Computed values

Mo2NaK3O8 in P-3m1; G0W0+BSE; binding energy E_b of the lowest-energy direct exciton: 3.014 eV; spectral position of the lowest-energy bright exciton: 4.487 eV; RI at 589 nm (incl. excitons): 1.692
CH3N3O2Se in P-1, at the lattice parameters of CH3N3O2S; HSE06+BSE; binding energy E_b of the lowest-energy direct exciton: 3.134 eV; spectral position of the lowest-energy bright exciton: 3.054 eV
TiCdTeO6 in P312; HSE06+BSE; binding energy E_b of the lowest-energy direct exciton: 0.851 eV; spectral position of the lowest-energy bright exciton: 3.495 eV; RI at 589 nm (incl. excitons): 2.203
VLiBeO4 in I-4, (100) plane strained biaxially by +2.25%, remaining dimensions unchanged; HSE06+BSE; binding energy E_b of the lowest-energy direct exciton: 2.204 eV; spectral position of the lowest-energy bright exciton: 3.461 eV; RI at 589 nm (incl. excitons): 1.946
K2SrSiO4 in I-42m; HSE06+BSE; binding energy E_b of the lowest-energy direct exciton: 0.825 eV; RI at 589 nm (incl. excitons): 1.759
BeCN2 in I-4m2; HSE06+BSE; binding energy E_b of the lowest-energy direct exciton: 1.406 eV; RI at 589 nm (incl. excitons): 1.960
GaHgBr4 in P-1; G0W0+BSE; binding energy E_b of the lowest-energy direct exciton: 0.760 eV; spectral position of the lowest-energy bright exciton: 3.690 eV; RI at 589 nm (incl. excitons): 2.077
calcium difluoride (CaF2) in Fm-3m; HSE06+BSE; binding energy E_b of the lowest-energy direct exciton: 1.291 eV; spectral position of the lowest-energy bright exciton: 8.403 eV; RI at 589 nm (incl. excitons): 1.561 [experiment: exciton binding energy = 1 eV (single crystal, from exciton peak to conduction band bottom, spectra accuracy about 0.6 eV, X-ray emission/quantum yield spectra), refractive index = 1.4 (approximate)]
germanium(IV) selenide (GeSe2) in I-42d, (001) plane strained biaxially by +2.4%, remaining dimensions unchanged; G0W0+BSE; binding energy E_b of the lowest-energy direct exciton: 0.268 eV; spectral position of the lowest-energy bright exciton: 3.249 eV; RI at 589 nm (incl. excitons): 2.637 [experiment: unstrained GeSe2 (phase not stated): refractive index = 3.32 (at 589 nm, greatest principal value)]
BSiPN4 in R3, +4.5% equibiaxial strain in (10-10); HSE06+BSE; binding energy E_b of the lowest-energy direct exciton: 0.765 eV; spectral position of the lowest-energy bright exciton: 4.876 eV; RI at 589 nm (incl. excitons): 2.059
HfLa2MgO6 in R3; HSE06+BSE (remark: doubtful); binding energy E_b of the lowest-energy direct exciton: 0.687 eV; spectral position of the lowest-energy bright exciton: 5.752 eV; RI at 589 nm (incl. excitons): 2.128
wurtzite beryllium monoxide in P6_3mc, uniaxial strain ε = -2.4% along [1-100]; HSE06+BSE; binding energy E_b of the lowest-energy direct exciton: 0.659 eV; spectral position of the lowest-energy bright exciton: 9.035 eV; RI at 589 nm (incl. excitons): 1.790 [experiment: unstrained BeO (hexagonal, P63mc): refractive index = 1.72 (at 589 nm); unstrained BeO (wurtzite, P63mc): exciton binding energy = 175 meV]
ScSeF in C2/m, +2.25% equibiaxial strain in (001); G0W0+BSE; binding energy E_b of the lowest-energy direct exciton: 0.362 eV; RI at 589 nm (incl. excitons): 2.537
lithium hexafluorostannate (Li2SnF6) in P-31m; HSE06+BSE; binding energy E_b of the lowest-energy direct exciton: 2.443 eV; spectral position of the lowest-energy bright exciton: 5.743 eV; RI at 589 nm (incl. excitons): 1.536
YKCs2Br6 in Fm-3m, (001) plane strained biaxially by +3.6%, remaining dimensions unchanged; evGW0+BSE; binding energy E_b of the lowest-energy direct exciton: 1.501 eV; spectral position of the lowest-energy bright exciton: 5.649 eV; RI at 589 nm (incl. excitons): 1.707
trifluorosilane (SiHF3) in Cmc2_1, pressure: 1.5 GPa; HSE06+BSE; binding energy E_b of the lowest-energy direct exciton: 2.911 eV; spectral position of the lowest-energy bright exciton: 7.391 eV; RI at 589 nm (incl. excitons): 1.459
copper(I) dicyanamide (CuC2N3) in Cmcm; HSE06+BSE; binding energy E_b of the lowest-energy direct exciton: 0.809 eV; spectral position of the lowest-energy bright exciton: 3.316 eV; RI at 589 nm (incl. excitons): 2.251
LiO2Br in P4_2/ncm, +2.4% equibiaxial strain in (001); HSE06+BSE; binding energy E_b of the lowest-energy direct exciton: 1.619 eV
AlSbF6 in C2/m; HSE06+BSE; binding energy E_b of the lowest-energy direct exciton: 1.240 eV; spectral position of the lowest-energy bright exciton: 4.851 eV; RI at 589 nm (incl. excitons): 1.677
SnCaF6 in Fm-3m; HSE06+BSE; binding energy E_b of the lowest-energy direct exciton: 3.037 eV; spectral position of the lowest-energy bright exciton: 5.801 eV; RI at 589 nm (incl. excitons): 1.421
xenotime yttrium(III) phosphate in I4_1/amd; HSE06+BSE; binding energy E_b of the lowest-energy direct exciton: 0.981 eV; spectral position of the lowest-energy bright exciton: 7.146 eV; RI at 589 nm (incl. excitons): 1.829 [experiment: refractive index = 1.72]
alpha-cristobalite silicon(IV) oxide, uniaxial strain ε = +3% along [001]; HSE06+BSE; binding energy E_b of the lowest-energy direct exciton: 1.294 eV; RI at 589 nm (incl. excitons): 1.513 [experiment: unstrained SiO2 (low-cristobalite, P41212): refractive index = 1.484 (at 589 nm, 298 K, synthetic, mean index, white light, immersion); unstrained SiO2 (α-quartz, P3121): exciton binding energy = 0.6 eV (single crystal, approximate, absorption edge minus first exciton peak)]
RbKCl2 in R-3m; HSE06+BSE; binding energy E_b of the lowest-energy direct exciton: 1.106 eV; spectral position of the lowest-energy bright exciton: 5.182 eV; RI at 589 nm (incl. excitons): 1.683
RbO2Cl in C2/c; HSE06+BSE; binding energy E_b of the lowest-energy direct exciton: 3.887 eV; spectral position of the lowest-energy bright exciton: 3.204 eV